Computed values

formula & symmetry & case & method & remark & result & lab value \\
\hline
VB$_{2}$ & No. 166 & constrained to the WB$_{2}$ lattice & PBEsol+DMFT & - & Sommerfeld coefficient γ 4.968 mJ/(mol K²) & unstrained VB2 (P6/mmm): Sommerfeld coefficient 4.83 mJ/(mol K²) \\
Au$_{2}$Se & No. 129 & - & r2SCAN+rVV10 & - & heat capacity at constant volume (50 K) 41.4 J/(mol K); heat capacity at constant volume (100 K) 60.3 J/(mol K); heat capacity at constant volume (200 K) 70.2 J/(mol K); heat capacity at constant volume (298 K) 72.6 J/(mol K); heat capacity at constant volume (600 K) 74.4 J/(mol K); heat capacity at constant volume (1000 K) 74.7 J/(mol K) & - \\
Zr$_{5}$Ga$_{3}$ & No. 193 & - & r2SCAN & - & S$_{vib}$(50 K) 27.2 J/(mol K); S$_{vib}$(100 K) 96.0 J/(mol K); S$_{vib}$(200 K) 208.0 J/(mol K); S$_{vib}$(298 K) 281.6 J/(mol K); S$_{vib}$(600 K) 417.6 J/(mol K); S$_{vib}$(1000 K) 519.2 J/(mol K) & - \\
Ti$_{6}$NbAl$_{3}$ & No. 11 & - & r2SCAN & - & E$_{hull}$ 59 meV per atom; atomisation energy per atom 4.81 eV atom⁻¹; total DOS at the Fermi energy 0.78 per eV per atom; Sommerfeld parameter γ from the bare DOS at E$_{F}$ 18.3 mJ/(mol K²); calculated density 4.58 g/cc & - \\
TaNb$_{2}$Mn$_{3}$ & No. 123 & - & r2SCAN & - & atomisation energy per atom 5.11 eV atom⁻¹; total DOS at the Fermi energy 0.27 per eV per atom; Sommerfeld parameter γ from the bare DOS at E$_{F}$ 3.84 mJ/(mol K²); calculated density 10.38 g/cc; ΔE$_{f}$ with SOC -0.035 eV atom⁻¹ & - \\
Cr$_{2}$Zn & No. 139 & - & PBEsol+DMFT & not the ground state & Sommerfeld coefficient γ 6.135 mJ/(mol K²) & - \\
Tl3U3PuTe8 & R-3m & - & r2SCAN+rVV10 & - & E$_{hull}$ 17 meV per atom; atomisation energy per atom 4.17 eV atom⁻¹; total DOS at the Fermi energy 0.28 per eV per atom; Sommerfeld parameter γ from the bare DOS at E$_{F}$ 9.8 mJ/(mol K²); calculated density 7.72 g/cc; ΔE$_{f}$ with SOC -0.872 eV atom⁻¹ & - \\
Pu$_{7}$SeBr$_{12}$ & No. 148 & - & r2SCAN+U & - & E$_{hull}$ 19 meV per atom; total DOS at the Fermi energy 0.23 per eV per atom; Sommerfeld parameter γ from the bare DOS at E$_{F}$ 11.0 mJ/(mol K²); calculated density 6.45 g/cc & - \\